crystal	space group	method	remark	result
Ca3ScSe8Y3	R-3m, rhombohedral	r²SCAN+rVV10	-	reflectance (450 nm) 18 %; reflectance (550 nm) 14 %; reflectance (633 nm) 11 %; reflectance (650 nm) 10 %
NiAs-type magnesium telluride	-	r²SCAN with spin–orbit coupling	The undoped crystal's own electrons and holes change the coefficient by 10 μV/K or more up to 10¹⁸ per cm³ at 900 K, and the second set's often at heavier doping and lower temperature too. Those values hang on the gap, and on giving electrons and holes the same relaxation time. r2SCAN usually makes a gap too narrow. HSE06 gives these bands a gap of 1.24 eV	undoped Seebeck coefficient (600 K) -491 μV/K; undoped Seebeck coefficient (900 K) -359 μV/K
AsNSr6	C2/m, monoclinic	r2SCAN meta-GGA	without LO-TO splitting	top optical phonon 269 cm-1
CuO8S2Zn	C2/m, monoclinic	r2SCAN meta-GGA	-	mean electron mass 12.00 m_e